Calculated properties

compound; symmetry; theory; result
InGa3Sb3As; P3m1; PET-OMAD-S (machine-learned potential); "unit cell volume 228.0 Å³; number of formula units Z 1; volume per atom 28.50 Å³"
C17H12Cl2N2O2Pb; P-1; r²SCAN+rVV10; unit cell volume (Z = 2) 825.1 Å³
AgCuSn2; Pnnm; WC; "unit cell volume 167.6 Å³; number of atoms in the cell 8"
TiV2AlC2; P63/mmc; r2SCAN; "unit cell volume 135.9 Å³; number of formula units Z 2; volume per atom 11.32 Å³"
Be3Cd2Zn2S7; R3m; MACE-MPA-0+D3(BJ) (machine-learned potential); "unit cell volume (hexagonal axes) 774.5 Å³; number of formula units Z 3"
Th2CuAgAs2O2; P-4m2; r2SCAN; "unit cell volume 140.1 Å³; number of atoms in the cell 8"
Mn6TeSe5; R32; MACE-MPA-0 (machine-learned potential); unit cell volume (hexagonal axes, 36 atoms) 745.0 Å³
TiNbCAs; P-6m2; SCAN; "unit cell volume 109.8 Å³; number of atoms in the cell 8; volume per atom 13.72 Å³"
Ba2InAsTe5; Cmc21; r²SCAN+rVV10; unit cell volume (36 atoms) 1267 Å³
L10 VRh; -; r2SCAN; "unit cell volume (Z = 1) 26.79 Å³; volume per atom 13.40 Å³"
L12 Cu3Al; -; r2SCAN; "unit cell volume 48.40 Å³; number of formula units Z 1"
La2BiTe; Fddd; PBEsol; "unit cell volume 1087 Å³; number of atoms in the cell 32"
In6GaP4As3; R3m; PET-OMat-S (machine-learned potential); "unit cell volume (hexagonal axes) 1133 Å³; number of atoms in the cell 42"
CaGaO(BO3); Ccc2; r2SCAN; unit cell volume (Z = 8) 751.5 Å³
In7Pb5; Pmm2; r2SCAN; "unit cell volume 343.1 Å³; number of atoms in the cell 12"
In2WO6; P321; r2SCAN; "unit cell volume 331.3 Å³; number of formula units Z 3"